Calculations on AgRuCl4 (No. 2) with r2SCAN+rVV10 shifted to the HSE06 gap yield a RI at 589 nm (14° from the c axis) of 1.71, a n(589 nm) at 48° from the b axis of 2.08 and a real part of the refractive index at 589 nm with the electric field 25° off the a axis of 2.48.
With r2SCAN, we obtain for Y4AsSe3 (I4/mmm) (remark: metallic, and in good metals electrons carry most of the heat) a ratio of bulk to shear moduli (K/G) of 1.83, a speed of longitudinal sound waves of 4.98 km s⁻¹, a shear wave velocity of 2.80 km s⁻¹, an average acoustic velocity of 3.12 km s⁻¹, a θ_Debye of 322 K and a lower limit of lattice thermal conductivity of 0.71 W/m-K.
Calculations on strontium on the copper site (Sr_Cu) in SrCu2O2 (No. 141) (Δμ at the growth limit of lowest defect ΔHf) with r2SCAN with HSE06 band edges (remark: further charges may be stable) yield a defect formation energy of the +1 charge state for EF at the valence band edge of 0.44 eV, a defect formation energy of the 0 charge state for EF at the valence band edge of 3.28 eV and a defect formation energy of the -1 charge state for EF at the valence band edge of 6.08 eV.
With AFQMC, we obtain for cubic calcium metasilicate perovskite (No. 221) a cohesive energy Ec of 6.091 eV atom⁻¹.
Calculations on MgIn2Se4 (magnesium indium selenide) (No. 166) (T = 300 K) with r2SCAN+rVV10 yield a median phonon group velocity (heat-carrying modes, minimum-κ direction) of 1.3 km s⁻¹ and a median relaxation time τ of the heat carriers in the most thermally resistive direction of 78 ps.
With r2SCAN+U, we obtain for CdFe(SO4)2 (No. 12) a magnitude of CQ(S) of 1.20 MHz and a highest zero-field quadrupole resonance frequency of the S nuclei of 0.688 MHz.
With r2SCAN with HSE06 band edges, we obtain for substitutional dysprosium on the calcium site (Dy_Ca) in CaCrO4 (calcium chromate) (No. 141) (Δμ at the growth limit of lowest defect ΔHf) (remark: further charges may be stable; Its formation energy is below zero at every Fermi level, so either the crystal takes up this defect in bulk, or a competing phase that would limit it isn't listed) an E_form (EF at midgap) of -0.87 eV.
Calculations on SrReN3 (No. 15) with r2SCAN+rVV10 with the gap of HSE06, with independent particles yield an extinction coefficient k of the film at 633 nm of 0.00 and a thin-film refractive index (n) at λ = 633 nm of 2.63.